First-principles data

| Compound | Space group | Theory | Result |
|---|---|---|---|
| In2Ga5P7 | R3m | PET-OMat-S+D3(BJ) (machine-learned potential) | volume of the conventional unit cell (hexagonal axes, 42 atoms) 909.9 Å³ |
| RbCaH2F | P4/mmm | r²SCAN-L | cell volume V (Z = 1) 88.63 Å³ |
| HfZrRu2Sb2 | P-4m2 | vdW-DF3-opt1 | cell volume 123.5 Å³; number of formula units Z 1; volume per atom 20.58 Å³ |
| Ba4Co | Pm-3m | MS-B86bl | unit-cell volume (Z = 1) 249.3 Å³ |
| Y2Ge2O7 | C2/c | PBEsol | cell volume 610.9 Å³; number of formula units Z 4 |
| Na2CoSnO4 | C2/m | PET-OMat-S (machine-learned potential) | volume of the unit cell (Z = 2) 189.0 Å³; volume per atom 11.81 Å³ |
| Ta2ReMn | Fm-3m | r²SCAN+rVV10 | volume of the unit cell (16 atoms) 242.6 Å³ |
| CoCu2Al3 | Fmm2 | SCAN | volume of the conventional unit cell 315.7 Å³; number of formula units Z 4 |
| Zr3SbH | P63/mmc | r2SCAN | unit cell volume 178.0 Å³; number of atoms in the cell 10 |
| NaLiS | P6_3/mmc | PBEsol | cell volume (6 atoms) 104.8 Å³ |
| Sn2AlTaO6 | P4/mmm | PBE | cell volume 123.6 Å³; number of formula units Z 1; volume per atom 12.36 Å³ |
| LiMnP | P4_2/mmc | r²SCAN+rVV10 | volume of the unit cell 94.38 Å³; number of atoms in the cell 6 |